DFT results

Ho$_3$In$_5$ intermetallic [Cmcm, #63] by r²SCAN → hyperbolic bandwidth 0.00 eV, average interband ε₂ between 800 and 2500 nm 40
In5GaS8 [I-4], -1% uniaxial strain along [110] by v2-sregTM → density of states within about 0.4 eV of the Fermi energy 0.259 states/eV per atom